{"compound": "211 MAX phase Nb2AlC", "method": "optPBE-vdW", "mean atomic volume [Å3/atom]": 15}
{"compound": "BaSi7N10", "space_group": "Pc", "system": "v_Si, Wyck. 2a, frac. coords. 0.42 0.03 0.34", "method": "r2SCAN with HSE06 band edges", "remark": "further charges may be stable", "unpaired-spin count for q = -4": 0.00}
{"compound": "CuIn2Se3I", "space_group": "Cm", "method": "DFT-HSE06", "calculated E_gap [eV]": 1.3}
{"compound": "LaAg2O4", "space_group": "C2/c", "method": "DFT-r2SCAN", "elastic tensor component C11 [GPa]": 174, "elastic tensor component C12 [GPa]": 105, "elastic tensor component C13 [GPa]": 97.9, "elastic tensor component C22 [GPa]": 276, "elastic tensor component C23 [GPa]": 113, "elastic tensor component C33 [GPa]": 165}
{"compound": "Mg4Zn", "space_group": "I4/m", "method": "DFT-r2SCAN", "real part of the relative permittivity at 633 nm": -35, "ε2 at 633 nm": 11}
{"compound": "Y6AgAu5", "space_group": "Cmmm", "method": "DFT-r2SCAN", "lightness in the CIE L*a*b* color space": 68, "CIELAB red-green coordinate a*": 8, "CIELAB b*": 11, "C*": 14}
{"compound": "Hf6RuGa2", "space_group": "P-62m", "method": "DFT-r2SCAN", "Hf 5d partial density of states at the Fermi level per eV per Hf atom": 1.04, "Ru 4d partial density of states at the Fermi level per eV per Ru atom": 0.43, "Ga 4s partial density of states at the Fermi level per eV per Ga atom": 0.016, "Ga 4p partial density of states at the Fermi level per eV per Ga atom": 0.26}
{"compound": "amorphous Si54C46 at 2.253 g/cm³", "method": "r2SCAN+rVV10", "remark": "a learned potential made the glass", "scalar pressure P [GPa]": -7.8}
{"compound": "Rb2AgIrF6", "space_group": "Fm-3m", "method": "ωB97X", "mean atomic volume [Å3/atom]": 17}
{"compound": "Pd8Zn2Pb", "space_group": "C2/m", "method": "PET-OMat-S (machine-learned potential)", "mean atomic volume [Å3/atom]": 16}
{"compound": "PbAs2O4 (lead(II) arsenite)", "space_group": "P2_1/c", "method": "DFT-r2SCAN", "shear modulus μ [GPa]": 12, "modulus of elasticity [GPa]": 30}
{"compound": "Am2ZrTiO6", "space_group": "I4/m", "method": "r2SCAN+U", "EFG tensor eigenvalue Vzz for Zr [×10²¹ V/m²]": -0.03, "EFG tensor eigenvalue Vzz for Ti [×10²¹ V/m²]": -0.10, "EFG asymmetry (Ti)": 0.00, "Ti NQCC (absolute value) [MHz]": 0.625, "maximum titanium nuclear quadrupole resonance (NQR) frequency [MHz]": 0.134}
{"compound": "Mg6RhPt", "space_group": "I4/mmm", "method": "DFT-r2SCAN", "shear modulus μ [GPa]": 34.0, "modulus of elasticity [GPa]": 85.5, "lateral contraction ratio ν": 0.26, "volumetric mass density [g/cm³]": 4.94, "bulk modulus (K) [GPa]": 53.5, "universal anisotropy factor AU": 3.0}
{"compound": "La2OS2", "space_group": "P2_1/c", "method": "DFT-r2SCAN", "rms displacement of S along the a axis at 298 K [Å]": 0.094, "root-mean-square displacement of sulfur atoms along b at 298 K [Å]": 0.095, "rms displacement of S along c at 298 K [Å]": 0.092}
{"compound": "BaAg2O2", "space_group": "I41/amd", "system": "Ba on Ag's site", "method": "DFT-HSE06", "remark": "further charges may be stable", "charge-state transition level (+/−) referenced to the VBM [eV]": 2.78, "charge-state transition level (+/−) under the CBM [eV]": 0.28}
{"compound": "NiIr8", "space_group": "I4/mmm", "method": "PBEsol with spin–orbit coupling", "Eliashberg coupling constant λ": 0.44, "partial λ of the lowest three phonon branches relative to λ_tot [%]": 10, "Tc [K]": 0.69, "Tc^aniso [K]": 0.78, "critical temperature Tc estimated with McMillan's equation [K]": 0.76, "superconducting transition temperature from the Allen–Dynes formula [K]": 0.77}
{"compound": "PbMnVCl6", "space_group": "P-31c", "method": "DFT-HSE06", "magnitude of the largest Mn magnetic moment within atomic spheres [Bohr magnetons]": 4.50, "magnitude of the largest V magnetic moment within atomic spheres [Bohr magnetons]": 2.50}
{"compound": "ZnMnTe2", "space_group": "P-4m2", "method": "r2SCAN+rVV10", "conduction-band effective mass parallel to the ab plane [m₀]": 0.92, "electron mass parallel to the c-axis [m₀]": 0.45}
{"compound": "Sr2ZnSi2O7 (distrontium zinc disilicate)", "space_group": "P-42_1m", "system": "v_O, Wyckoff position 4e (0.36, 0.86, 0.74), at the chemical potential limit most favorable to the defect", "method": "r2SCAN with HSE06 band edges", "remark": "further charges may be stable", "defect formation energy with EF halfway between the VBM and CBM [eV]": 2.34}
{"compound": "Y2MgRh4Si3", "space_group": "P-4m2", "method": "DFT-r2SCAN", "average QTAIM atomic volume of Y [Å^3]": 15.0, "average QTAIM atomic volume of Mg [Å^3]": 5.4, "average QTAIM atomic volume of Rh [Å^3]": 22.3, "average QTAIM atomic volume of Si [Å^3]": 14.8}
{"compound": "Mg2Bi2O7", "space_group": "C2/m", "method": "DFT-r2SCAN", "remark": "without LO-TO splitting", "highest phonon wavenumber at q = 0 (without LO–TO splitting) [cm^-1]": 816}
{"compound": "SnGe3SeTe3", "space_group": "Cm", "system": "Al_Ge (site 3 of 3), 1-in-18 replacement", "method": "DFT-PBEsol", "substitution energy [eV]": -0.2}
{"compound": "Ba3Sr2CaTe6", "space_group": "C2/m", "method": "r2SCAN+rVV10", "electron effective mass m* [m₀]": 0.38}
{"compound": "α-NbPd3(101) slab", "system": "top layer Pd, then Pd and Nb", "method": "DFT-r2SCAN", "WF [eV]": 4.5}